Simulation summary

Task: estimate the PBE+D3 result for InGaAsSb [P3m1].
Answer: unit cell volume (4 atoms) 116.1 Å³ and volume per atom 29.02 Å³

Q: What does DFT (PBEsol) give for Ba2ZnBi2 [No. 36]?
A: The unit cell volume (Z = 4) is 738.0 Å³.

Task: estimate the r2SCAN+SOC result for Zr8AlIn [No. 83].
Answer: unit cell volume 222.4 Å³, number of formula units Z 1 and volume per atom 22.24 Å³

Task: estimate the r2SCAN+U result for MnCr2Cl6 [No. 131].
Answer: unit cell volume (Z = 2) 532.8 Å³

Task: estimate the DFT (PBEsol) result for Y3Au3Ag3Al2Ga [No. 44].
Answer: unit cell volume 457.7 Å³ and number of formula units Z 2

Task: estimate the DFT (r2SCAN) result for Li4TeO5 [No. 2].
Answer: unit cell volume 182.2 Å³, number of atoms in the cell 20 and volume per atom 9.110 Å³

Task: estimate the r2SCAN+U result for LiMnB2O5 [No. 14].
Answer: unit cell volume (Z = 4) 349.2 Å³

Q: What does hybrid DFT (HSE06) give for NbPt2 [No. 71]?
A: The unit cell volume (Z = 2) is 93.80 Å³.

Task: estimate the DFT (r2SCAN) result for SrCaWO5 [No. 19].
Answer: unit cell volume 456.3 Å³, number of atoms in the cell 32 and volume per atom 14.26 Å³

Q: What does DFT (PBEsol) give for rock-salt MgSe [Fm-3m]?
A: The unit cell volume (Z = 4) is 161.8 Å³.

Task: estimate the hybrid DFT (HSE06) result for Zr4C2PSe [No. 187].
Answer: unit cell volume 127.2 Å³ and number of atoms in the cell 8

Task: estimate the r2SCAN+rVV10 result for SrMgS2O8 [No. 164].
Answer: unit cell volume (12 atoms) 155.4 Å³